Simulation summary

* Ni2Si0.5Fe0.5O4 (space group Fd-3m, cubic), randomly mixed alloy: r²SCAN+U average silicon–oxygen nearest-neighbour (NN) separation 1.66 Å, average iron–oxygen nearest-neighbour (NN) separation 1.90 Å
* orthorhombic RuTa3 (space group Cmcm, orthorhombic): DFT (r2SCAN) real permittivity ε′ at 633 nm -5.7, ε2 at 633 nm 34
* hexagonal BiK2Rb (space group P-6m2, hexagonal): r²SCAN+rVV10 shifted to the HSE06 gap calculated absorption onset energy minus bandgap 0.20 eV, E_onset (direct absorption, α = 10/μm) 1.74 eV, direct optical absorption coefficient α at λ = 589 nm 34 per μm, ideal solar cell efficiency for a 0.5 μm thick absorber with direct absorption only 9.9 %
* anticotunnite Li2O: DFT (r2SCAN) energy above the convex hull 89 meV/atom, cohesive energy Ec 3.89 eV atom⁻¹, calculated density 2.19 g/cm3 [lab value: Li2O (Fm-3m): density 2.013 g/cm³ (given as specific gravity); Li2O (cubic, Fm-3m): cohesive energy 4.04 eV per atom (atomization enthalpy at 298 K, thermochemical cycle)]
* amorphous silicon strontium boron oxynitride (Si0.65Sr0.2B0.15O0.74N0.656): r²SCAN with HSE06's shift (remark: a learned potential made the glass) calculated optical band gap (Tauc) 5.087 eV, index of refraction at 633 nm 1.729
* orthorhombic La3CaTe4 (space group Cmmm, orthorhombic): PET-MAD-S 1.6 (machine-learned potential) softest optical mode frequency at q = 0 (negative if unstable) -77.14 cm⁻¹
* Mg2Sc2O5 (space group P63/mmc): HSE06+BSE EB of the lowest-lying direct exciton 0.677 eV, n at 589 nm including e–h interaction 1.974
* monoclinic ScLa2CaSe4 (space group P2/m, monoclinic): r²SCAN+rVV10 stiffness coefficient c46 24.0 GPa
* orthorhombic Cu5PdSc6 (space group Cmmm, orthorhombic): DFT (r2SCAN) worst-axis ρ0λ 14.0 ×10⁻¹⁶ Ω m²
* monoclinic Pd2Se2IBr3 (space group Pm, monoclinic), lattice parameters set to Pd2Te2IBr3 values: r²SCAN+rVV10 (remark: without LO-TO splitting) top zone-centre optical mode 234 cm⁻¹
* ScTiP (space group P4/nmm), (100) surface, 13.0 Å film: HSEsol electron work function 3.84 eV
* In2Si2O7(010) (C2/m) deposited on SrCuAs(0001) (P6_3/mmc): r²SCAN+rVV10 with HSE06 band edges ΔEv (In2Si2O7 relative to SrCuAs) -2.65 eV, ΔEc (In2Si2O7 relative to SrCuAs) 1.61 eV